Compound	Symmetry	Functional	Density ρ [g/cm3]	Formation energy ΔEcp relative to the most competing phases [meV per atom]	Cohesion energy [eV/atom]
AgTaCl7	P-1	DFT-r2SCAN	3.60	25	3.43